Calculated properties

At the SevenNet-l3i5 (machine-learned potential) level, Lu2O2HF (R3m) shows a cell volume (hexagonal axes, 18 atoms) of 220.4 Å³ and a volume per atom of 12.24 Å³.

According to SevenNet-0 (machine-learned potential), the Sc-Mn-Pt compound ScMnPt4 (F-43m, #216) has a cell volume V of 417.1 Å³ and a number of atoms in the cell of 24.

At the EAM (force field) level, the Mg-Au compound MgAu8 (I4/mmm, #139) shows a volume of the conventional unit cell (Z = 2) of 311.4 Å³.

At the PET-OMAD-S (machine-learned potential) level, B2PN (R3m, #160) shows a conventional cell volume (hexagonal axes) of 104.1 Å³ and a number of atoms in the cell of 12.

According to r²SCAN, NaTaS3 (sodium tantalum sulfide) (C2/c, #15) has a unit-cell volume (40 atoms) of 910.4 Å³.

According to r2SCAN+rVV10, carbon dioxide (R-3m, #166) has a cell volume (hexagonal axes, 9 atoms) of 122.0 Å³ and a volume per atom of 13.56 Å³.

According to r²SCAN, cesium magnesium iodide (P6_3/mmc, #194) has a unit-cell volume (10 atoms) of 419.8 Å³.

At the r²SCAN level, SrLaFe2O6 (Fm-3m) shows a conventional cell volume of 459.6 Å³, a number of formula units Z of 4 and a volume per atom of 11.49 Å³.

According to r²SCAN, the Rb-Cd-Sn compound Rb3CdSn4 (Pmmn, #59) has a volume of the conventional unit cell (Z = 2) of 650.9 Å³ and a volume per atom of 40.68 Å³.

At the r2SCAN+U level, Sr3Ni2O5 (Immm) shows a volume of the unit cell (Z = 2) of 271.2 Å³.

At the rev-vdW-DF2 level, ZrMo6O20 (zirconium molybdenum oxide) (C2, #5) shows a unit cell volume (Z = 4) of 1555 Å³.

At the r2SCAN+rVV10 level, Mn2C6SbBr (P3m1, #156) shows a unit-cell volume (Z = 1) of 168.3 Å³.

According to r2SCAN+D4, ZnBiAsBr2 (Pm, #6) has a unit cell volume of 319.4 Å³ and a number of atoms in the cell of 10.

According to PBEsol, GaAl2N3 (gallium aluminum nitride) (Imm2, #44) has a volume of the unit cell of 129.3 Å³ and a number of formula units Z of 2.

At the r²SCAN level, LiCa2FeN2 (lithium calcium iron nitride) (P4_2/mnm, #136) shows a volume of the conventional unit cell (Z = 2) of 188.4 Å³.

According to HSE06, Ba2CaCl6 (barium calcium chloride) (P-62m, #189) has a unit cell volume (9 atoms) of 242.0 Å³.